At the r2SCAN level, Y<sub>3</sub>ScSi<sub>2</sub> [Immm, no. 71] shows a shear elastic modulus of 50.3 GPa, a Young modulus of 122 GPa, a ν of 0.22, a density of 4.20 g/cm^3, a bulk modulus B of 71.1 GPa and an elastic anisotropy (universal index) of 0.20. According to r2SCAN, Y<sub>5</sub>SbS<sub>4</sub> [Immm, no. 71] has a CIE L* of 62, a CIELAB red-green coordinate a* of 25, a b* value of 25 and a chroma (C*<sub>ab</sub>) of 36. At the r2SCAN level, BaY2Zn3 [P4/mmm] shows a ⟨V<sub>Bader</sub>⟩(Ba) of 29.4 Å3, a ⟨V<sub>Bader</sub>⟩(Y) of 18.0 Å3 and a ⟨V<sub>Bader</sub>⟩(Zn) of 29.5 Å3. According to r2SCAN, NaIO2F2 [Cmcm] has a band-gap shift per unit pressure of -52.7 meV/GPa, a calculated hydrostatic deformation potential of the gap (dE_g/dlnV) of 1.64 eV, a calculated slope of the minimum direct gap vs. ln(V/V<sub>0</sub>) of 0.98 eV and a bulk modulus B of 31.1 GPa. At the r2SCAN level, Sr<sub>2</sub>Ca<sub>3</sub>Zn<sub>4</sub> [P2<sub>1</sub>/c, no. 14] shows an elastic constant C<sub>46</sub> of 1.5 GPa. At the r2SCAN level, LaRh3Ge2 [Imma] shows a Ge quadrupolar coupling constant C<sub>Q</sub> (absolute value) of 37.5 MHz and a highest zero-field quadrupole resonance frequency of the Ge nuclei of 5.82 MHz. At the GW (G0W0@r2SCAN) level, mercury difluoride [Cmce, no. 64] shows a calculated VBM–CBM gap of 3.48 eV. At the r2SCAN+rVV10 level, chalcanthite (CuSO<sub>4</sub>·5H<sub>2</sub>O) shows a B/G ratio of 2.47, a speed of longitudinal sound waves of 5.04 km s⁻¹, a transverse speed of sound of 2.59 km s⁻¹, a mean sound velocity v<sub>m</sub> of 2.90 km s⁻¹, a Debye temperature T<sub>D</sub> of 427 K and a minimal lattice thermal conductivity (k<sub>min</sub>) of 1.4 W m-1 K-1. According to r2SCAN+rVV10, Sn(OH)Cl<sub>3</sub>·3H<sub>2</sub>O [P2<sub>1</sub>/c, no. 14] has a ΔE<sub>hull</sub> of 4 meV per atom, a cohesive energy (E<sub>coh</sub>) of 3.53 eV per atom, a density of 2.66 g/cm^3 and a formation enthalpy with spin-orbit coupling of -1.183 eV per atom. According to r2SCAN, Au<sub>4</sub>InGaSn<sub>2</sub> [Imma, no. 74] has a ratio of absorption cross-section to particle volume for a small sphere suspended in water at wavelengths of 400 to 700 nm of 6.6 μm²/μm³ and a ratio of absorption cross-section to particle volume for a small sphere suspended in water at wavelengths of 700 to 1350 nm of 1.8 μm²/μm³. At the r2SCAN+rVV10 level, Ba<sub>6</sub>AsP<sub>2</sub>Cl<sub>3</sub> [C2/m, no. 12] shows a shortest Ba–P bond length of 3.17 Å, a shortest Ba–As bond length of 3.22 Å and a shortest Ba–Cl bond length of 3.34 Å. According to PBEsol, MgZn<sub>2</sub>O<sub>3</sub> [P3m1, no. 156] (biaxially strained by +4.5% in the (0001) plane) has a min. optical phonon freq. at Γ (imag. as negative) of 83.43 1/cm. At the r2SCAN+rVV10 level, Ba4Te3Se [Cmmm] (at 600 K) shows a cubic force at classical thermal amplitudes (% of harmonic) of 28, a % of heat-carrying phonon scattering from 4ph processes of 22 and a tunnelling contribution as a percentage of thermal conductivity of 9. At the r2SCAN level, FePd<sub>3</sub>Pt<sub>2</sub> [Cmmm, no. 65] shows a B<sub>0</sub> of 214 GPa. At the the study of a defect (r2SCAN+rVV10, against HSE06's band edges) level, the point defect H<sub>i</sub> in HgBe<sub>7</sub>Te<sub>8</sub> [F-43m, no. 216] shows a defect formation energy at mid-gap under the most favorable growth conditions of 1.77 eV. According to r2SCAN, Pd<sub>8</sub>Ga [I4/mmm, no. 139] has a density of 11.51 g/cm^3, a mean nearest-neighbour distance of 2.726 Å, a unit-cell edge length a of 8.280 Å, a c-axis length of 3.875 Å and a ⟨d⟩ from the Ga site to its 12 NNs of 2.731 Å. According to HSE06 + spin-orbit coupling, conduction electrons in LiMgAs [F-43m, no. 216] has a thermopower at 600 K for a doping level of 1e+18 cm⁻³ of -528 μV K⁻¹, a thermopower at 600 K for a doping level of 1e+19 cm⁻³ of -331 μV K⁻¹ and a thermopower at 600 K for a doping level of 1e+20 cm⁻³ of -150 μV K⁻¹. According to r2SCAN, Fe19GaN5 [P4/m] has a net magnetization of 2.02 μB per atom. At the r2SCAN level, Zr<sub>2</sub>Pd<sub>2</sub>Cu<sub>2</sub>InAl [P-4m2, no. 115] shows a 4d-projected local density of states at the Fermi level per eV per zirconium atom of 0.77, a 4d-projected local density of states at the Fermi level per eV per palladium atom of 0.17, a 3d-projected local density of states at the Fermi level per eV per copper atom of 0.14, a 5s-projected local density of states at the Fermi level per eV per indium atom of 0.013, a 5p-projected local density of states at the Fermi level per eV per indium atom of 0.23 and a 3p-projected local density of states at the Fermi level per eV per aluminum atom of 0.31. According to r2SCAN+rVV10, BiScS3 [P21/m] has a formation energy of -1.28 eV per atom. According to r2SCAN + spin-orbit coupling, FePTe [P21/c] (remark: The undoped crystal's own electrons and holes change the coefficient by 10 μV/K or more up to 10¹⁹ per cm³ at 900 K, and the second set's often at heavier doping and lower temperature too. Those values, of which some even have their sign reversed, hang on the gap, and on giving electrons and holes the same relaxation time. r2SCAN usually makes a gap too narrow) has a Seebeck coefficient S (undoped, DOS scattering, 600 K) of -127 μV K⁻¹ and a Seebeck coefficient S (undoped, DOS scattering, 900 K) of -230 μV K⁻¹. At the r2SCAN level, GeSi3 [P-4m2] shows a refractive index for light polarized perpendicular to the c axis of 3.511 and a refractive index for polarisation parallel to the c-axis of 3.511. At the r2SCAN level, ordered Mg<sub>0.75</sub>Cd<sub>0.25</sub>S [Pmn2<sub>1</sub>, no. 31] shows a calculated VBM–CBM gap of 3.39 eV. According to r2SCAN shifted to the HSE06 gap, Hf<sub>2</sub>Ni<sub>2</sub>GaBi [I-42d, no. 122] has a long-wavelength refractive index of 4.53, an electronic dielectric constant of 20.5, a RI at 589 nm of 4.66, a birefringence Δn at long wavelengths of 0.019, a double refraction for 589 nm light of 0.406 and a lowest photon energy with direct absorption coefficient α<sub>dir</sub> ≥ 1 μm⁻¹ of 0.98 eV. At the r2SCAN level, LaMgAuP<sub>2</sub> [P3m1, no. 156] shows a vibrational free energy at 50 K of 32 meV per atom, a vibrational free energy at 100 K of 27 meV per atom, a vibrational free energy at 200 K of 7 meV per atom, a vibrational free energy at 298 K of -24 meV per atom, a vibrational free energy at 600 K of -161 meV per atom and a vibrational free energy at 1000 K of -403 meV per atom. According to HSE06 + spin-orbit coupling, holes in BTON [P4/mmm, no. 123] has a thermopower at 600 K for a doping level of 1e+18 cm⁻³ of 638 μV K⁻¹, a thermopower at 600 K for a doping level of 1e+19 cm⁻³ of 443 μV K⁻¹, a thermopower at 600 K for a doping level of 1e+20 cm⁻³ of 271 μV K⁻¹ and a thermopower at 600 K for a doping level of 1e+21 cm⁻³ of 158 μV K⁻¹. According to r2SCAN, EuPd<sub>3</sub>B [Pm-3m, no. 221] has a ⟨V<sub>Bader</sub>⟩(Eu) of 17.3 Å3, a ⟨V<sub>Bader</sub>⟩(Pd) of 18.9 Å3 and a ⟨V<sub>Bader</sub>⟩(B) of 7.7 Å3. At the r2SCAN level, Mg<sub>4</sub>As<sub>2</sub>O [I4/mmm, no. 139] shows a gravimetric heat capacity at constant volume (298 K) of 0.588 J/(g K). According to r2SCAN+rVV10, amorphous Si33Ge17S50 (remark: a learned potential made the glass) has a specific heat capacity in the harmonic approximation at 100 K of 0.294 J/(g K), a specific heat capacity in the harmonic approximation at 150 K of 0.400 J/(g K), a specific heat capacity in the harmonic approximation at 200 K of 0.474 J/(g K), a specific heat capacity in the harmonic approximation at 250 K of 0.524 J/(g K), a specific heat capacity in the harmonic approximation at room temperature of 0.558 J/(g K) and a specific heat capacity in the harmonic approximation at 400 K of 0.598 J/(g K). At the PBEsol level, YAgSe<sub>2</sub> [P-3m1, no. 164] shows a cell volume per atom of 22.9 A^3/atom. According to r2SCAN+rVV10 with HSE06 band edges, a bilayer with ZrS<sub>3</sub> on top of InSe (remark: this method failed a lab check: barrier for holes) has a band offset VBM(bottom layer) − VBM(top layer) of 0.133 eV. At the r2SCAN level, Ba2SrC6F5 [P63/mmc] shows a net magnetization of 0.00 μB per atom.